Calculated properties

Task: estimate the PBE0 result for O on N's site next to interstitial N in wurtzite AlN (P63mc) (remark: O_N–N_i(+3) is lower with its parts further apart; the host may rearrange around O_N–N_i(+3)).
Answer: pairing energy (positive means attraction) for O<sub>N</sub><sup>•</sup> + N<sub>i</sub><sup>••</sup> ⇌ (O<sub>N</sub>–N<sub>i</sub>)<sup>•••</sup> -1.58 eV

Q: What does HSE06 give for In on Si's site next to interstitial H in diamond cubic Si (Fd-3m)?
A: The pairing energy (positive means attraction) for Fermi energy at the valence band edge is 0.85 eV, the pairing energy (positive means attraction) for Fermi energy at mid-gap is 0.98 eV, the pairing energy (positive means attraction) for Fermi energy at the conduction band edge is 0.28 eV and the pairing energy (positive means attraction) for neutral defects is 1.79 eV.

Task: estimate the HSE06 result for a Hf dopant on an Al site complexed with an O-site vacancy (HfAl–VO) in rhombohedral perovskite lanthanum aluminate.
Answer: pairing energy (positive means attraction) for Fermi energy at the valence band edge -1.04 eV and pairing energy (positive means attraction) for Fermi energy at mid-gap -1.04 eV

Q: What does r²SCAN give for a Sr dopant on a Hf site complexed with a Ti dopant on a Hf site (SrHf–TiHf) in HZO (Pc, monoclinic) (an ordered alloy)?
A: The pairing energy (positive means attraction) for Sr<sub>Hf</sub>′′ + Ti<sub>Hf</sub><sup>×</sup> ⇌ (Sr<sub>Hf</sub>–Ti<sub>Hf</sub>)′′ is 0.31 eV, the pairing energy (positive means attraction) for Sr<sub>Hf</sub>′′ + Ti<sub>Hf</sub>′ ⇌ (Sr<sub>Hf</sub>–Ti<sub>Hf</sub>)′′′ is -0.19 eV and the pairing energy (positive means attraction) for Sr<sub>Hf</sub>′′ + Ti<sub>Hf</sub>′′ ⇌ (Sr<sub>Hf</sub>–Ti<sub>Hf</sub>)′′′′ is -0.41 eV.

Task: estimate the PBE0 result for a Cl dopant on an O site complexed with a Li dopant on a Zn site (ClO–LiZn) in B4 zinc oxide (remark: Li_Zn probably holds its hole too weakly here).
Answer: pairing energy (positive means attraction) for Cl<sub>O</sub><sup>•</sup> + Li<sub>Zn</sub>′ ⇌ (Cl<sub>O</sub>–Li<sub>Zn</sub>)<sup>×</sup> 0.91 eV

Task: estimate the HSE06 result for a Ge dopant on an Y site complexed with a Si dopant on an Y site (GeY–SiY) in cubic yttrium oxide (remark: the host may rearrange around Ge_Y–Si_Y(+4)).
Answer: pairing energy (positive means attraction) for Fermi level at the host's own trapped hole's level 0.51 eV

Q: What does HSE06 give for a S dopant on an O site complexed with an interstitial H atom (S<sub>O</sub>–H<sub>i</sub>) in beta-gallium oxide (C2/m, monoclinic) (remark: S_O–H_i(+5) may not be converged; the host may rearrange around S_O–H_i(+5); S_O(+4) may not be converged; the host may rearrange around S_O(+4))?
A: The pairing energy (positive means attraction) for Fermi level at the host's own trapped hole's level is -1.00 eV.

Q: What does r²SCAN give for a Hf dopant on a La site complexed with a Si dopant on a La site (HfLa–SiLa) in hexagonal lanthanum oxide (P-3m1, trigonal) (remark: the host may rearrange around Hf_La–Si_La(0))?
A: The pairing energy (positive means attraction) for Hf<sub>La</sub><sup>•</sup> + Si<sub>La</sub>′ ⇌ (Hf<sub>La</sub>–Si<sub>La</sub>)<sup>×</sup> is 0.90 eV.